HSE06 hybrid DFT predicts that Gd2S3-type Y₂O₃ has a unit cell volume (20 atoms) of 254.7 Å³.
r2SCAN meta-GGA gives cubic Fe₇Ni (space group Im-3m) a volume of the unit cell (16 atoms) of 185.8 Å³.
r2SCAN meta-GGA predicts that NdOsSi3 (space group I4mm) has a unit cell volume (Z = 2) of 178.8 Å³ and a volume per atom of 17.88 Å³.
DFT (PBEsol) predicts that rhombohedral Co₂Ni₂Mn (space group R-3m) has a unit cell volume (hexagonal axes, 15 atoms) of 153.2 Å³.
r2SCAN meta-GGA gives rhombohedral SrPb₂V₂O₈ (space group R-3m) a cell volume (hexagonal axes) of 560.8 Å³, a number of formula units Z of 3 and a volume per atom of 14.38 Å³.
r2SCAN meta-GGA predicts that orthorhombic YFeNi (space group Imma) has a volume of the conventional unit cell of 193.1 Å³, a number of atoms in the cell of 12 and a volume per atom of 16.09 Å³.
PET-OMat-S (machine-learned potential) predicts that tetragonal Mn₄Co₃Ni (space group P4/mmm) has a volume of the unit cell (Z = 1) of 94.57 Å³.
HISS predicts that orthorhombic ZrNb₃Ti₄Ge₄ (space group Amm2) has a unit-cell volume (24 atoms) of 395.0 Å³.